Simulation summary

| Compound | Symmetry | Functional | Remark | Result |
|---|---|---|---|---|
| Al3SbO6 | P-31m, No. 162 | r2SCAN+rVV10 | - | total magnetic moment per formula unit 0.00 μB |
| Fe4SnSe3S2 | Cmcm, No. 63 | r2SCAN+rVV10 | - | total magnetic moment 0.00 μB per formula unit |
| In11S16 | R-3m | r²SCAN | - | magnetic moment per formula unit 0.00 μB |
| La4Y26HgN30 | I4/mmm, No. 139 | r²SCAN | - | net moment m per formula unit 0.00 μ_B |
| GeSb2O5 | Cmc21 | r2SCANh | - | magnetic moment per formula unit 0.00 μB |
| HgPt2Te3 | P-3m1, No. 164 | r2SCAN+rVV10 | - | magnetic moment 0.00 μB/formula unit |
| CdCo2O4 | Fd-3m | r2SCAN+U | - | magnetic moment 0.00 μB per formula unit |
| Ir12FeCo2 | I4/m, No. 87 | GGA-PBEsol | another spin order may be lower | magnetic moment 5.16 μB per formula unit |